Computed values

hybrid DFT (HSE06) predicts that Ga2MgS2Te2 in C2 has a unit cell volume of 381.5 Å³ and a number of formula units Z of 2.

DFT (r2SCAN) predicts that Sc4C2PI in R-3m has a unit cell volume (hexagonal axes, 24 atoms) of 419.5 Å³.

DFT (PBE) predicts that AlIn4P4Sb in Cm has a unit cell volume of 538.9 Å³ and a number of formula units Z of 2.

PET-MAD-S 1.6 (machine-learned potential) predicts that In2TlKC2 in P-6m2 has a unit cell volume (Z = 1) of 130.9 Å³.

SCAN+rVV10 predicts that TiLaSi in P4/nmm has a unit cell volume of 134.8 Å³ and a number of atoms in the cell of 6.

revPBE+D3 predicts that Au2Lu in I4/mmm has a unit cell volume (Z = 2) of 115.4 Å³.

PET-OMAD-S (machine-learned potential) predicts that MoTaN2 in P-6m2 has a unit cell volume (8 atoms) of 81.66 Å³.

DFT (r2SCAN) predicts that CdMg3Na4H12 in P21/c has a unit cell volume of 450.4 Å³ and a number of atoms in the cell of 40.

PBE+D4 gives MgSiN2 (magnesium silicon nitride) in R-3m a unit cell volume (hexagonal axes) of 101.7 Å³ and a number of atoms in the cell of 12.

DFT (PBEsol) predicts that CoNiZnSi in F-43m has a unit cell volume of 174.7 Å³ and a number of formula units Z of 4.

DFT (r2SCAN) gives Na3CdOF3 in P4/mmm a unit cell volume (8 atoms) of 99.20 Å³ and a volume per atom of 12.40 Å³.

DFT (PBE) predicts that Ga3Sr in Pm-3m has a unit cell volume of 93.17 Å³, a number of formula units Z of 1 and a volume per atom of 23.29 Å³.

DFT (r2SCAN) gives Mn2Ge in P-62m a unit cell volume (Z = 3) of 126.9 Å³ and a volume per atom of 14.10 Å³.

BLYP predicts that Pd2TiSb in P4/mmm has a unit cell volume of 72.23 Å³ and a number of atoms in the cell of 4.

GFN1-xTB (tight binding) predicts that AlGa2In2N5 in Imm2 has a unit cell volume of 284.9 Å³, a number of formula units Z of 2 and a volume per atom of 14.24 Å³.

PET-OMat-S (machine-learned potential) predicts that BiZn4CsAs2 in P4/mmm has a unit cell volume of 210.8 Å³ and a number of atoms in the cell of 8.